Computed values

tetragonal BaGe4Ru4 in I4/m was studied in r2SCAN, where its number of electrons in occupied 5p states per Ba atom equals 6.0, its barycentre of the filled part of the Ba 5p band referenced to the Fermi energy equals -13.80 eV, its number of electrons in occupied 4d states per Ru atom equals 7.5, its barycentre of the filled part of the Ru 4d band referenced to the Fermi energy equals -2.61 eV, its number of electrons in occupied 4s states per Ge atom equals 1.4 and its barycentre of the filled part of the Ge 4s band referenced to the Fermi energy equals -9.34 eV.
tetragonal Sn4Zn in I4/mmm was studied in r2SCAN, where its number of electrons in occupied 3d states per Zn atom equals 9.9, its barycentre of the filled part of the Zn 3d band referenced to the Fermi energy equals -7.86 eV, its number of electrons in occupied 5s states per Sn atom equals 1.6, its barycentre of the filled part of the Sn 5s band referenced to the Fermi energy equals -6.99 eV, its number of electrons in occupied 5p states per Sn atom equals 2.6 and its barycentre of the filled part of the Sn 5p band referenced to the Fermi energy equals -3.16 eV.
triclinic C12H11N3O3 in P-1 was studied in r2SCAN+rVV10, where its number of electrons in occupied 2p states per C atom equals 2.6, its occupied C 2p band centre relative to the VBM equals -5.12 eV, its number of electrons in occupied 1s states per H atom equals 0.6, its occupied H 1s band centre relative to the VBM equals -5.42 eV, its number of electrons in occupied 2p states per O atom equals 4.4 and its occupied O 2p band centre relative to the VBM equals -3.81 eV.
Within r2SCAN, W5RuIr4 in P4/mmm is found to have a number of electrons in occupied 5d states per W atom of 4.9, a barycentre of the filled part of the W 5d band referenced to the Fermi energy of -3.19 eV, a number of electrons in occupied 4d states per Ru atom of 7.2, a barycentre of the filled part of the Ru 4d band referenced to the Fermi energy of -2.75 eV, a number of electrons in occupied 5d states per Ir atom of 7.8 and a barycentre of the filled part of the Ir 5d band referenced to the Fermi energy of -3.72 eV.
Within r2SCAN+rVV10, rhombohedral AsSb3Te3 in R-3m is found to have a number of electrons in occupied 4p states per As atom of 3.3, a barycentre of the filled part of the As 4p band referenced to the Fermi energy of -3.51 eV, a number of electrons in occupied 5s states per Te atom of 1.9, a barycentre of the filled part of the Te 5s band referenced to the Fermi energy of -11.84 eV, a number of electrons in occupied 5p states per Te atom of 4.2 and a barycentre of the filled part of the Te 5p band referenced to the Fermi energy of -3.39 eV.
Within r2SCAN+rVV10, IrBrF2 in C2/m is found to have a number of electrons in occupied 5d states per Ir atom of 7.2, an occupied Ir 5d band centre relative to the VBM of -2.39 eV, a number of electrons in occupied 4p states per Br atom of 5.0, an occupied Br 4p band centre relative to the VBM of -3.75 eV, a number of electrons in occupied 2p states per F atom of 5.5 and an occupied F 2p band centre relative to the VBM of -5.88 eV.
Within r2SCAN+rVV10, triclinic C12H17NO2S4 in P-1 is found to have a number of electrons in occupied 2p states per N atom of 3.9, an occupied N 2p band centre relative to the VBM of -3.22 eV, a number of electrons in occupied 3p states per S atom of 3.1 and an occupied S 3p band centre relative to the VBM of -3.74 eV.
tetragonal AuNb2Rh in P4/mmm was studied in r2SCAN, where its number of electrons in occupied 4d states per Nb atom equals 4.3, its barycentre of the filled part of the Nb 4d band referenced to the Fermi energy equals -2.32 eV, its number of electrons in occupied 4d states per Rh atom equals 8.3, its barycentre of the filled part of the Rh 4d band referenced to the Fermi energy equals -2.81 eV, its number of electrons in occupied 5d states per Au atom equals 9.4 and its barycentre of the filled part of the Au 5d band referenced to the Fermi energy equals -5.71 eV.